crystal & symmetry & method & result \\
\hline
MgV$_6$O$_5$F$_{19}$ & No. 1 & r²SCAN+U+rVV10 & conduction-band mass along the layers 9.8 m0; m*$_{DOS}$ (electrons) 12 m0; effective density of states for electrons at T = 300 K 1e+21 per cm³; CB1–CB2 separation within the CBM spin channel 0.01 eV; m$_h$ 12 m0; in-plane hole mass 7.8 m0 \\
Nd2B6O10(OH)4·H2O & C2/c & r²SCAN+rVV10 & conduction-band mass along the layers 2.7 m0; m*$_{DOS}$ (electrons) 7.4 m0; effective density of states for electrons at T = 300 K 5.1e+20 per cm³; spacing of the two lowest CBs 0.00 eV; m$_h$ 9.2 m0; in-plane hole mass 6.2 m0 \\
GaHSe & No. 8 & r²SCAN+rVV10 & conduction-band mass along the layers 0.38 m0; m*$_{DOS}$ (electrons) 2.1 m0; effective density of states for electrons at T = 300 K 7.7e+19 per cm³; spacing of the two lowest CBs 0.02 eV; m$_h$ 2.0 m0; in-plane hole mass 3.4 m0 \\
DyYS$_2$Br$_2$ & No. 25 & r²SCAN+rVV10 & conduction-band mass along the layers 0.78 m0; m*$_{DOS}$ (electrons) 1.0 m0; effective density of states for electrons at T = 300 K 2.5e+19 per cm³; spacing of the two lowest CBs 0.15 eV; m$_h$ 0.58 m0; in-plane hole mass 0.39 m0 \\
USnF$_6$ & No. 13 & r²SCAN+rVV10 & conduction-band mass along the layers 24 m0; m*$_{DOS}$ (electrons) 20 m0; effective density of states for electrons at T = 300 K 2.3e+21 per cm³; CB1–CB2 separation within the CBM spin channel 0.00 eV; energy distance to the bottom of the conduction band of opposite spin 0.93 eV; m$_h$ 18 m0 \\
YIn$_4$Br$_7$ & No. 12 & r²SCAN+rVV10 & conduction-band mass along the layers 0.80 m0; m*$_{DOS}$ (electrons) 0.85 m0; effective density of states for electrons at T = 300 K 2e+19 per cm³; spacing of the two lowest CBs 0.07 eV; m$_h$ 1.2 m0; in-plane hole mass 1.1 m0 \\
Sb$_2$S$_3$ & No. 2 & r²SCAN+rVV10 & conduction-band mass along the layers 1.1 m0; m*$_{DOS}$ (electrons) 0.80 m0; effective density of states for electrons at T = 300 K 1.8e+19 per cm³; spacing of the two lowest CBs 0.20 eV; m$_h$ 1.3 m0; in-plane hole mass 1.4 m0 \\
TlSrPO$_4$ & No. 11 & r²SCAN+rVV10 & conduction-band mass along the layers 0.82 m0; m*$_{DOS}$ (electrons) 1.7 m0; effective density of states for electrons at T = 300 K 5.5e+19 per cm³; spacing of the two lowest CBs 0.00 eV; m$_h$ 7.7 m0; in-plane hole mass 6.4 m0 \\
C$_{14}$H$_{16}$N$_2$O$_6$Zn & No. 14 & r²SCAN+rVV10 & conduction-band mass along the layers 19 m0; m*$_{DOS}$ (electrons) 15 m0; effective density of states for electrons at T = 300 K 1.5e+21 per cm³; spacing of the two lowest CBs 0.00 eV; m$_h$ 5.0 m0; in-plane hole mass 4.1 m0 \\
C8H7CdFO6 & P-1 & r²SCAN+rVV10 & conduction-band mass along the layers 5.5 m0; m*$_{DOS}$ (electrons) 7.5 m0; effective density of states for electrons at T = 300 K 5.2e+20 per cm³; spacing of the two lowest CBs 0.12 eV; m$_h$ 30 m0; density-of-states mass m$_d$* for holes 15 m0 \\
FeSn$_2$F$_6$ & No. 2 & r²SCAN+U+rVV10 & conduction-band mass along the layers 1.1 m0; m*$_{DOS}$ (electrons) 1.8 m0; effective density of states for electrons at T = 300 K 5.9e+19 per cm³; CB1–CB2 separation within the CBM spin channel 0.24 eV; density-of-states mass m$_d$* for holes 25 m0; effective density of states at the valence band edge at 300 K 3.1e+21 per cm³ \\
LiHAt & C2/m & r²SCAN+rVV10 & conduction-band mass along the layers 0.38 m0; m*$_{DOS}$ (electrons) 0.88 m0; effective density of states for electrons at T = 300 K 2.1e+19 per cm³; spacing of the two lowest CBs 0.58 eV; m$_h$ 2.8 m0; in-plane hole mass 2.0 m0 \\
LuSbI$_6$ & No. 5 & r²SCAN+rVV10 & conduction-band mass along the layers 2.1 m0; m*$_{DOS}$ (electrons) 3.0 m0; effective density of states for electrons at T = 300 K 1.3e+20 per cm³; spacing of the two lowest CBs 0.15 eV; m$_h$ 1.2 m0; in-plane hole mass 1.1 m0 \\
MgGeO$_3$ & No. 11 & r²SCAN+rVV10 & conduction-band mass along the layers 0.37 m0; m*$_{DOS}$ (electrons) 0.39 m0; effective density of states for electrons at T = 300 K 6.1e+18 per cm³; spacing of the two lowest CBs 1.82 eV; m$_h$ 4.2 m0; in-plane hole mass 3.5 m0 \\
CoSI & C2/m & r²SCAN+rVV10 & conduction-band mass along the layers 0.66 m0; m*$_{DOS}$ (electrons) 2.3 m0; effective density of states for electrons at T = 300 K 8.6e+19 per cm³; spacing of the two lowest CBs 0.17 eV; m$_h$ 1.3 m0; in-plane hole mass 1.2 m0 \\
C$_{10}$H$_{10}$Cd$_2$N$_4$O$_{10}$ & No. 14 & r²SCAN+rVV10 & conduction-band mass along the layers 18 m0; m*$_{DOS}$ (electrons) 18 m0; effective density of states for electrons at T = 300 K 1.9e+21 per cm³; spacing of the two lowest CBs 0.00 eV; m$_h$ 41 m0; in-plane hole mass 36 m0 \\
Cu2ZrS3 & P21/m & r²SCAN+rVV10 & conduction-band mass along the layers 0.76 m0; m*$_{DOS}$ (electrons) 1.7 m0; effective density of states for electrons at T = 300 K 5.4e+19 per cm³; spacing of the two lowest CBs 0.15 eV; m$_h$ 1.2 m0; in-plane hole mass 0.82 m0 \\